We ran r²SCAN+rVV10 on the magnesium manganese selenide Mg4MnSe5 [I-4] and found that its distance to the next valence band of its spin is 0.01 eV.

When the (100) face of Y-Au-Pb compound Y2Au2Pb [P42/mnm] (7.9 Å film) is calculated with HSE, the density of states within about 0.4 eV of the Fermi level is 0.507 states/eV per atom.

We ran r²SCAN+rVV10 on Bi2SbSc4Te [P2/m] and found that its plasma frequency is 3.40 eV, its rms Fermi velocity is 6.09 ×10⁵ m/s, its resistivity times mean free path is 26.1 ×10⁻¹⁶ Ω m², its lowest plasma frequency is 3.37 eV, its highest plasma frequency is 3.43 eV and its resistivity times mean free path along best axis is 25.8 ×10⁻¹⁶ Ω m².

We ran r²SCAN on Cl3Cu3H6O6Y [P-3m1] (at 300 K) and found that its frequency below which heat is carried (50%) is 52 cm-1 and its frequency below which heat is carried (90%) is 210 cm-1.

We ran r²SCAN on the zirconium vanadium silicide ZrVSi [I4/mmm] and found that its net magnetic moment is 0.00 μB per atom.

When the W-Ni-Ir compound W3Ni2Ir2 [Cmmm] is calculated with r²SCAN, the absorption of a small sphere in water (400 to 700 nm) is 8.9 μm²/μm³ and the absorption of a small sphere in water (700 to 1350 nm) is 3.4 μm²/μm³.

We ran r²SCAN+rVV10 on Ca3PSb [Pnma] and found that its volume is 30.4 Å³ per atom.

When Sr8AuN4 [R-3m] is calculated with r²SCAN+rVV10, the shear modulus is 16.9 GPa, the Young's modulus is 43.6 GPa, the Poisson ratio is 0.29, the density is 4.34 g/cm³, the hydrostatic bulk modulus is 34.2 GPa and the universal anisotropy index is 1.9.